First-principles data

La7Pd3 in P63mc by DFT (r2SCAN) => temperature coefficient of resistivity at room temperature 0.34 % per K, electrical resistivity at 77 K 71 uOhm cm, 300 K resistivity of a 8 nm line along the most conductive of the three axes 240 uOhm cm, current-weighted MFP at room temperature 1.1 nm, transport relaxation time τ_tr (Drude model, 300 K) 4.6 fs, electronic thermal conductivity LσT at room temperature (Wiedemann–Franz) 2.4 W/m-K
Sc3Ru2Zn in P4/mmm by DFT (r2SCAN) => temperature coefficient of resistivity at room temperature 0.36 % per K, electrical resistivity at 77 K 1.8 uOhm cm, 300 K resistivity of a 8 nm line along the most conductive of the three axes 18 uOhm cm, current-weighted MFP at room temperature 9.4 nm, transport relaxation time τ_tr (Drude model, 300 K) 13 fs, electronic thermal conductivity LσT at room temperature (Wiedemann–Franz) 64 W/m-K
Pd2Sn in Pnma by DFT (r2SCAN) => temperature coefficient of resistivity at room temperature 0.34 % per K, electrical resistivity at 77 K 4.1 uOhm cm, 300 K resistivity of a 8 nm line along the most conductive of the three axes 31 uOhm cm, current-weighted MFP at room temperature 8.2 nm, transport relaxation time τ_tr (Drude model, 300 K) 10 fs, electronic thermal conductivity LσT at room temperature (Wiedemann–Franz) 38 W/m-K